Calculated properties

tetragonal ZnIr₃ in P4/mmm by vdW-DF-cx => E_f -0.05 eV per atom
orthorhombic AlZn₂Pt₅ in Pbam by PET-OMat-S (machine-learned potential) => E_f -0.62 eV per atom
MgFeTe2 in P-3m1 by r²SCAN => E_f -0.42 eV per atom
K7O2I2Cl in I4/mmm by r2SCAN+rVV10 => E_f -1.56 eV per atom
tetragonal Al₂RuSi in P4/nmm by r²SCAN => E_f -0.39 eV per atom
HgTh2N2 in I4/mmm by r²SCAN => E_f -1.51 eV per atom
triclinic CuPbF₆ in P1̄ by r2SCAN+U => E_f -2.02 eV per atom
cubic BeIr₂Ti in Fm3̄m by r²SCAN => E_f -0.89 eV per atom